Calculated properties

We ran DFT-r2SCAN on Gd2Ge2In (space group P4/mbm, tetragonal) and found that its D_calc is 8.18 g/cm3, its decomposition energy ΔEd (compound minus competing phases) is -16 meV per atom, its cohesive energy (E_coh) is 4.42 eV/atom and its D(EF) is 0.50 per eV per atom.
When CsMnO4Rb2 (space group I-42m, tetragonal) is calculated with r2SCAN+U, the D_calc is 4.08 g/cm3.
When CrMnSb2 (space group Pmma, orthorhombic) is calculated with DFT-PBE, the D_calc is 7.20 g/cm3, the decomposition energy ΔEd (compound minus competing phases) is 58 meV per atom, the cohesive energy (E_coh) is 3.30 eV/atom and the D(EF) is 0.47 per eV per atom.
When Os2Re2Ru (space group Ama2, orthorhombic) is calculated with DFT-r2SCAN, the D_calc is 20.04 g/cm3, the decomposition energy ΔEd (compound minus competing phases) is 8 meV per atom, the cohesive energy (E_coh) is 7.61 eV/atom and the D(EF) is 0.68 per eV per atom.
We ran DFT-PBEsol on AgMgZn (space group Imma, orthorhombic) and found that its D_calc is 6.40 g/cm3 and its D(EF) is 0.26 per eV per atom.
We ran DFT-r2SCAN on SrPt3In2 (space group P6/mmm) and found that its D_calc is 11.93 g/cm3, its decomposition energy ΔEd (compound minus competing phases) is 24 meV per atom, its cohesive energy (E_coh) is 4.70 eV/atom and its D(EF) is 0.27 per eV per atom.
We ran DFT-r2SCAN on Y6CoTe2 (space group Amm2) and found that its D_calc is 5.81 g/cm3, its cohesive energy (E_coh) is 4.49 eV/atom and its D(EF) is 0.79 per eV per atom.
When H6KOsY (space group F-43m, cubic) is calculated with DFT-r2SCAN, the D_calc is 5.51 g/cm3 and the decomposition energy ΔEd (compound minus competing phases) is -29 meV per atom.
When HNiO2 (space group Cm, monoclinic) is calculated with r2SCAN+U, the D_calc is 4.64 g/cm3. Measurements on HNiO2 (β) find a density of 4.62 g/cm³ (powder, X-ray diffraction).
We ran DFT-PBE on In2MnNi (space group P4/mmm, tetragonal) and found that its D_calc is 8.520 g/cm3, its average nearest-neighbour interatomic distance is 2.766 Å, its unit cell dimension a is 3.095 Å, its c-axis length is 6.983 Å and its avg. distance from In to its 13 NNs is 2.927 Å.
We ran DFT-r2SCAN on I3NO2Rb4 (space group C2, monoclinic) and found that its D_calc is 3.29 g/cm3, its decomposition energy ΔEd (compound minus competing phases) is 5 meV per atom and its cohesive energy (E_coh) is 3.14 eV/atom.
When LaMnSi2 (space group Cmcm, orthorhombic) is calculated with DFT-r2SCAN, the D_calc is 5.29 g/cm3, the decomposition energy ΔEd (compound minus competing phases) is -2 meV per atom, the cohesive energy (E_coh) is 4.78 eV/atom and the D(EF) is 0.38 per eV per atom.
When β-NOTa is calculated with DFT-r2SCAN, the D_calc is 10.95 g/cm3, the decomposition energy ΔEd (compound minus competing phases) is -53 meV per atom and the cohesive energy (E_coh) is 7.37 eV/atom.
When AsPbSSn (space group P4/nmm, tetragonal) is calculated with DFT-r2SCAN, the D_calc is 6.86 g/cm3, the decomposition energy ΔEd (compound minus competing phases) is 63 meV per atom, the cohesive energy (E_coh) is 3.28 eV/atom and the D(EF) is 0.18 per eV per atom.
We ran DFT-r2SCAN on Al2Mg3N4 (space group P-3m1, trigonal) and found that its D_calc is 3.05 g/cm3, its decomposition energy ΔEd (compound minus competing phases) is 182 meV per atom and its cohesive energy (E_coh) is 4.55 eV/atom. Measurements on Al2Mg3N4 (hexagonal) find a density of 3.05 g/cm³.
We ran r2SCAN+rVV10 on HNaSe (space group R3m, rhombohedral) and found that its D_calc is 3.02 g/cm3, its decomposition energy ΔEd (compound minus competing phases) is -44 meV per atom and its cohesive energy (E_coh) is 2.76 eV/atom.
When P3N5H4Br6 (space group P1) is calculated with r2SCAN+D4, the D_calc is 2.92 g/cm3 and the decomposition energy ΔEd (compound minus competing phases) is 93 meV per atom.
We ran DFT-PBE on BIrNb (space group Pnma, orthorhombic) and found that its D_calc is 12.91 g/cm3, its cohesive energy (E_coh) is 7.45 eV/atom and its D(EF) is 0.58 per eV per atom.
We ran DFT-r2SCAN on Sr3Hg2 (space group P4/mbm) and found that its D_calc is 6.06 g/cm3, its decomposition energy ΔEd (compound minus competing phases) is 5 meV per atom, its cohesive energy (E_coh) is 1.74 eV/atom and its D(EF) is 0.79 per eV per atom.
When CH2SCl4 (space group P-1, triclinic) is calculated with r2SCAN+D4, the D_calc is 2.03 g/cm3.
We ran DFT-r2SCAN on Ta3Ge (space group I-4) and found that its D_calc is 14.79 g/cm3, its decomposition energy ΔEd (compound minus competing phases) is 19 meV per atom, its cohesive energy (E_coh) is 7.25 eV/atom and its D(EF) is 0.61 per eV per atom. In the lab, it shows a density of 14.83 g/cm³ (Fe3P type, X-ray density, X-ray powder diffraction).
When Al2BaO4 (space group P212121, orthorhombic) is calculated with DFT-r2SCAN, the D_calc is 4.07 g/cm3, the decomposition energy ΔEd (compound minus competing phases) is -22 meV per atom and the cohesive energy (E_coh) is 6.27 eV/atom. Measurements on Al2BaO4 (P63) find a density of 3.99 g/cm³.
When PdTbTl (space group P-62m, hexagonal) is calculated with DFT-PBE, the D_calc is 11.42 g/cm3, the decomposition energy ΔEd (compound minus competing phases) is 4 meV per atom and the D(EF) is 0.88 per eV per atom.
When ZrBeB (space group Pmma) is calculated with DFT-r2SCAN, the D_calc is 5.22 g/cm3, the decomposition energy ΔEd (compound minus competing phases) is 38 meV per atom, the cohesive energy (E_coh) is 5.84 eV/atom and the D(EF) is 0.29 per eV per atom.